Au1 Ba1 F1 S1 (space group Cmme, #67), Eu atom occupying a Ba lattice site, in the growth that favours it most
functional: r2SCAN with HSE06 band edges
formation energy at the VBM for charge state 0: 0.25 eV
formation energy at the VBM for charge state -1: 3.06 eV

Cu2 Hf1 S1 Te2 (space group C2/m, #12), N atom occupying a S lattice site, in the growth that favours it most
functional: r2SCAN with HSE06 band edges
formation energy at the VBM for charge state 0: 2.59 eV
formation energy at the VBM for charge state -1: 2.61 eV

RTP (rubidium titanyl phosphate), Al atom occupying a Ti lattice site, site 4a at 0.25 0.76 0.82, in the growth that favours it most
functional: r2SCAN with HSE06 band edges
formation energy at the VBM for charge state -1: 2.75 eV

α-AlF3 (space group R-3c), interstitial Fe, in the growth that favours it most
functional: r2SCAN with HSE06 band edges
formation energy at the VBM for charge state -3: 37.19 eV

B1 Cl2 K1 O3 Zn2 (space group R32, #155), Al atom occupying a Zn lattice site, in the growth that favours it most
functional: r2SCAN with HSE06 band edges
remark: further charges may be stable
formation energy at the VBM for charge state +1: -2.41 eV
formation energy at the VBM for charge state 0: 2.51 eV
formation energy at the VBM for charge state -1: 8.18 eV

Ga6 O14 Sr5 (space group P21/c, #14), Dy atom occupying a Sr lattice site, site 4e at 0.16 0.09 0.47, in the growth that favours it most
functional: r2SCAN with HSE06 band edges
formation energy at the VBM for charge state +1: -2.60 eV
formation energy at the VBM for charge state -1: 6.58 eV

MgCd4S5 (space group R3m), S vacancy, site 3a at 0 0 0.15, in the growth that favours it most
functional: r2SCAN+rVV10 with HSE06 band edges
formation energy at the VBM for charge state +2: -0.89 eV
formation energy at the VBM for charge state +1: 0.62 eV
formation energy at the VBM for charge state 0: 1.17 eV
formation energy at the VBM for charge state -1: 3.67 eV
formation energy at the VBM for charge state -2: 6.39 eV

Al2 Ge1 Se1 (space group I-42d, #122), F atom occupying a Se lattice site, in the growth that favours it most
functional: r2SCAN with HSE06 band edges
formation energy at the VBM for charge state +1: 1.28 eV
formation energy at the VBM for charge state 0: 2.52 eV
formation energy at the VBM for charge state -1: 3.38 eV

r-boron monosulfide, As atom occupying a S lattice site, in the growth that favours it most
functional: r2SCAN+rVV10 with HSE06 band edges
remark: further charges may be stable
formation energy at the VBM for charge state -1: 2.07 eV

NaCa2IO6 (space group P21/c), interstitial Na, in equilibrium with the phases into which the crystal would decompose
functional: r2SCAN with HSE06 band edges
remark: further charges may be stable
formation energy at the VBM for charge state +1: -0.59 eV

SrC2O2N2 (strontium cyanate) (space group R3c, #161), H interstitial defect, in the growth that favours it most
functional: r2SCAN with HSE06 band edges
formation energy at the VBM for charge state +1: -1.49 eV
formation energy at the VBM for charge state 0: 2.61 eV
formation energy at the VBM for charge state -1: 5.24 eV

CsScMo2O8 (cesium scandium molybdate) (space group P-3m1, #164), O monovacancy, site 6i at 0.17 0.83 0.35, in the growth that favours it most
functional: r2SCAN with HSE06 band edges
remark: further charges may be stable
formation energy at the VBM for charge state +2: -4.58 eV
formation energy at the VBM for charge state +1: -1.68 eV
formation energy at the VBM for charge state 0: 2.68 eV

RbH2PO2 (space group Pnma), Cl on O's site, in equilibrium with the phases into which the crystal would decompose
functional: r2SCAN with HSE06 band edges
remark: further charges may be stable
formation energy at the VBM for charge state +1: -1.04 eV
formation energy at the VBM for charge state 0: 2.57 eV
formation energy at the VBM for charge state -1: 6.21 eV

SrCaTeSe (space group R3m), Li on Sr's site, in the growth that favours it most
functional: r2SCAN+rVV10 with HSE06 band edges
remark: further charges may be stable
formation energy at the VBM for charge state 0: 1.02 eV
formation energy at the VBM for charge state -1: 1.40 eV

Ca4AsPO (space group I4mm), Li on Ca's site, site 4b at 0 0.5 0.17, in the growth that favours it most
functional: r2SCAN with HSE06 band edges
formation energy at the VBM for charge state 0: 1.21 eV
formation energy at the VBM for charge state -1: 1.22 eV

Ga2 S2 Te1 (space group I41md, #109), S monovacancy, in the growth that favours it most
functional: r2SCAN+rVV10 with HSE06 band edges
formation energy at the VBM for charge state +2: 0.74 eV
formation energy at the VBM for charge state 0: 1.63 eV
formation energy at the VBM for charge state -1: 3.59 eV
formation energy at the VBM for charge state -2: 5.72 eV
formation energy at the VBM for charge state -3: 9.12 eV
formation energy at the VBM for charge state -4: 12.29 eV